Simulation summary

crystal; symmetry; case; functional; result
SrCa2Cd2S5; R3m; -; r2SCAN+rVV10; magnetic moment 0.0 μ_B/atom
(100)-oriented RbBa2TaO5 surface; Immm; 8.1 Å slab; HSE06; surface energy γ 0.6 J m-2
CsMnH3; R-3m; -; r2SCAN with independent particles and HSE06's gap; "high-frequency dielectric constant ε∞ in the independent-particle approximation 4.12; maximum theoretical power conversion efficiency (PCE) of a solar absorber layer 30 nm thick 3.9 %; linear absorption coefficient at a wavelength of 589 nm 0.02 per μm"
La3IrIn2; Cmmm; -; r²SCAN; "5s orbital population per In atom (occupied states) 1.2; occupied In 5s band center relative to the Fermi level -5.24 eV; 5p orbital population per In atom (occupied states) 2.0; occupied In 5p band center relative to the Fermi level -1.59 eV"
(0001)-oriented Zr3O surface; R-3c; outermost layer O, subsurface 3 Zr and, on the other side, outermost layer 3 Zr, subsurface O; r²SCAN; "mean surface energy γ 1.94 J m-2; average isotropic surface stress (positive = tensile) 0.9 N/m"
Cu2ZnSiS2Se2; Fmm2; (001) in-plane biaxial strain of -1%; r²SCAN; lowest optical phonon frequency at Γ (imaginary shown as negative) 72.33 cm-1
LiSi2O2(AsO4); C2/c; -; r²SCAN; "electric field gradient Vzz at As -22.3 ×10²¹ V/m²; electric field gradient asymmetry η at the arsenic nucleus 0.13; modulus of the arsenic nuclear quadrupole coupling e²Qq/h 168 MHz; maximum arsenic nuclear quadrupole resonance (NQR) frequency 84.2 MHz"
barium hexafluoroarsenate; P1; -; r2SCAN+rVV10; "effective density of states in the valence band at 300 K 4.6e+21 cm^-3; valence-band separation Ev1 − Ev2 0.00 eV"
BaLuGaO4; Pnma; -; an estimate of Ce³⁺'s light (r2SCAN+U ΔSCF and a learned potential's force constants); "predicted Stokes shift ΔS of the Ce³⁺ activator 0.54 eV; est. emission FWHM per band (Ce³⁺ doublet, 300 K) 310 meV"
Ca2Ag6Sn; C2/m; -; r²SCAN; calculated band gap Eg 0.0 eV
Hf2S3Se; P3m1; As substituting for S (site 1 of 3), 1 in 12; vdW-DF2; calculated energy separation between the highest filled and lowest empty states 0.000 eV
K2Ti(IO3)6; R-3; absolute temperature 300 K; r²SCAN; "phonon thermal conductivity in the a direction inside one 100 nm grain 1.2 W m⁻¹ K⁻¹; b-axis κph within one 100 nm crystallite 1.2 W m⁻¹ K⁻¹; lattice thermal conductivity along the c axis within a single 100 nm grain 1.1 W m⁻¹ K⁻¹"